First-principles data

compound	symmetry	theory	remark	total magnetic moment per formula unit [μB]
Re3Co3Pt2	No. 187	revTPSS	another spin order may be lower	3.33
La2Mn2O3Te2	No. 139	PBEsol+SOC	-	0.00